Calculated properties

With r2SCAN+rVV10, we obtain for C14H14Cl2N2O4Zn (space group C2/c) an electron density-of-states effective mass of 2.7 mₑ, a Nc at 300 K of 1.1e+20 cm^-3, a gap to the next-higher conduction band of 0.00 eV, a hole effective mass mp* of 3.3 mₑ, a hole density-of-states effective mass of 5.6 mₑ and a valence-band effective DOS at 300 K of 3.3e+20 cm^-3.

Calculations on Rb2LiMoF6 (space group Fm-3m) with r2SCAN+U yield an electron density-of-states effective mass of 18 mₑ, a Nc at 300 K of 1.9e+21 cm^-3, a spacing of the two lowest conduction bands in the spin channel of the CBM of 0.00 eV, a hole effective mass mp* of 8.6 mₑ, a hole density-of-states effective mass of 8.7 mₑ and a valence-band effective DOS at 300 K of 6.4e+20 cm^-3.

With r2SCAN+rVV10, we obtain for ordered Ba0.5Sr0.5S (space group P4/nmm) an electron density-of-states effective mass of 0.67 mₑ, a Nc at 300 K of 1.4e+19 cm^-3, a gap to the next-higher conduction band of 0.00 eV, a hole effective mass mp* of 0.94 mₑ, a hole density-of-states effective mass of 2.5 mₑ and a valence-band effective DOS at 300 K of 1e+20 cm^-3.

Calculations on KCeSiSe4 (space group P21) with r2SCAN+rVV10 yield an electron density-of-states effective mass of 15 mₑ, a Nc at 300 K of 1.4e+21 cm^-3, a spacing of the two lowest conduction bands in the spin channel of the CBM of 0.00 eV, an energy separation to the opposite-spin conduction band minimum of 0.66 eV, a hole density-of-states effective mass of 14 mₑ and a valence-band effective DOS at 300 K of 1.3e+21 cm^-3.

Calculations on CaNiSiO4·H2O (space group Cc) with r2SCAN+U yield an electron density-of-states effective mass of 16 mₑ, a Nc at 300 K of 1.5e+21 cm^-3, a spacing of the two lowest conduction bands in the spin channel of the CBM of 0.00 eV, an energy separation to the opposite-spin conduction band minimum of 0.63 eV, a hole effective mass mp* of 7.2 mₑ and a hole density-of-states effective mass of 7.6 mₑ.

With r2SCAN meta-GGA, we obtain for La2(SeO4)3 (space group R-3c) an electron density-of-states effective mass of 3.6 mₑ, a Nc at 300 K of 1.7e+20 cm^-3, a gap to the next-higher conduction band of 0.01 eV, a hole effective mass mp* of 10 mₑ, a hole density-of-states effective mass of 15 mₑ and a valence-band effective DOS at 300 K of 1.5e+21 cm^-3.

With r2SCAN+rVV10, we obtain for C17H16ClNO2 (space group P-1) an electron density-of-states effective mass of 4.2 mₑ, a Nc at 300 K of 2.1e+20 cm^-3, a gap to the next-higher conduction band of 0.13 eV, a hole effective mass mp* of 38 mₑ, a hole density-of-states effective mass of 16 mₑ and a valence-band effective DOS at 300 K of 1.6e+21 cm^-3.

Calculations on Sr3P2S8 (space group R-3c) with r2SCAN+rVV10 yield an electron density-of-states effective mass of 4.3 mₑ, a Nc at 300 K of 2.3e+20 cm^-3, a gap to the next-higher conduction band of 0.00 eV, a hole effective mass mp* of 3.8 mₑ, a hole density-of-states effective mass of 9.5 mₑ and a valence-band effective DOS at 300 K of 7.3e+20 cm^-3.

Calculations on NaSrTbCl6 (space group P-31c) with r2SCAN+rVV10 yield an electron density-of-states effective mass of 3.8 mₑ, a Nc at 300 K of 1.8e+20 cm^-3, a gap to the next-higher conduction band of 0.01 eV, a hole effective mass mp* of 4.3 mₑ, a hole density-of-states effective mass of 6.6 mₑ and a valence-band effective DOS at 300 K of 4.3e+20 cm^-3.

With r2SCAN meta-GGA, we obtain for Sc2GeS4 (space group Pnma) an electron density-of-states effective mass of 1.3 mₑ, a Nc at 300 K of 3.9e+19 cm^-3, a gap to the next-higher conduction band of 0.00 eV, a hole effective mass mp* of 0.60 mₑ, a hole density-of-states effective mass of 0.64 mₑ and a valence-band effective DOS at 300 K of 1.3e+19 cm^-3.

With r2SCAN+U, we obtain for NaCo2InF8 (space group Cmmm) an electron density-of-states effective mass of 0.59 mₑ, a Nc at 300 K of 1.1e+19 cm^-3, a spacing of the two lowest conduction bands in the spin channel of the CBM of 0.68 eV, a hole effective mass mp* of 37 mₑ, a hole density-of-states effective mass of 19 mₑ and a valence-band effective DOS at 300 K of 2.1e+21 cm^-3.

Calculations on Rb3Sr2US6 (space group C2/m) with r2SCAN+rVV10 yield an electron density-of-states effective mass of 5.6 mₑ, a Nc at 300 K of 3.3e+20 cm^-3, a spacing of the two lowest conduction bands in the spin channel of the CBM of 0.01 eV, an energy separation to the opposite-spin conduction band minimum of 0.44 eV, a hole density-of-states effective mass of 21 mₑ and a valence-band effective DOS at 300 K of 2.4e+21 cm^-3.

With r2SCAN+rVV10, we obtain for Rb2Y2USe6 (space group C2/m) an electron density-of-states effective mass of 7.6 mₑ, a Nc at 300 K of 5.2e+20 cm^-3, a spacing of the two lowest conduction bands in the spin channel of the CBM of 0.03 eV, a hole effective mass mp* of 9.5 mₑ, a hole density-of-states effective mass of 8.6 mₑ and a valence-band effective DOS at 300 K of 6.3e+20 cm^-3.

With r2SCAN meta-GGA, we obtain for Ca3Pa2MgP6 (space group C2/m) an electron density-of-states effective mass of 1.1 mₑ, a Nc at 300 K of 3e+19 cm^-3, a gap to the next-higher conduction band of 0.21 eV, a hole effective mass mp* of 2.8 mₑ, a hole density-of-states effective mass of 6.5 mₑ and a valence-band effective DOS at 300 K of 4.1e+20 cm^-3.

Calculations on MnGa2TeO8 (space group Cmmm) with r2SCAN+U yield an electron density-of-states effective mass of 8.3 mₑ, a Nc at 300 K of 6e+20 cm^-3, a spacing of the two lowest conduction bands in the spin channel of the CBM of 0.29 eV, a hole effective mass mp* of 1.8 mₑ, a hole density-of-states effective mass of 1.8 mₑ and a valence-band effective DOS at 300 K of 5.9e+19 cm^-3.

With r2SCAN meta-GGA, we obtain for Ba4NpN5 (space group I4) an electron density-of-states effective mass of 5.4 mₑ, a Nc at 300 K of 3.2e+20 cm^-3, a gap to the next-higher conduction band of 0.46 eV, a hole effective mass mp* of 1.0 mₑ, a hole density-of-states effective mass of 2.7 mₑ and a valence-band effective DOS at 300 K of 1.1e+20 cm^-3.